Computed values

Formula; Symmetry; Theory; Remark; Result
wurtzite CdS; -; PET-OMAD-S (machine-learned potential); -; unit cell volume (4 atoms) 99.01 Å³
Pt3FePdNi3; P4mm; r²SCAN; -; unit cell volume (8 atoms) 105.9 Å³
Ir₄Sb₄Se₃S; R3; PET-OMAD-S (machine-learned potential); -; unit cell volume (hexagonal axes, 36 atoms) 696.5 Å³
Ge₄SnC₃; P3m1; r²SCAN; -; "unit cell volume 125.9 Å³; number of formula units Z 1"
Nd₂PSb; P4/mmm; MACE-MPA-0 (machine-learned potential); not the ground state; unit cell volume (4 atoms) 117.2 Å³
MgCdInGa3O8; R3m; PBEsol; -; "unit cell volume (hexagonal axes) 484.4 Å³; number of atoms in the cell 42"
MnCuAl₂; P4/mmm; r²SCAN; -; "unit cell volume 53.32 Å³; number of atoms in the cell 4; volume per atom 13.33 Å³"
SnSi₄; Imma; GFN1-xTB (tight binding); -; "unit cell volume 474.5 Å³; number of atoms in the cell 20"
ScPdAuZn; F4̄3m; MACE-MPA-0 (machine-learned potential); -; "unit cell volume 273.2 Å³; number of atoms in the cell 16"
1T-TaS₂; -; r2SCAN+D3(BJ); -; "unit cell volume 58.01 Å³; number of formula units Z 1"
HfTiO₄; P4̄m2; PBE; -; "unit cell volume 64.63 Å³; number of atoms in the cell 6"
Y4IrO3; Cmmm; PBEsol; -; unit cell volume (Z = 2) 257.2 Å³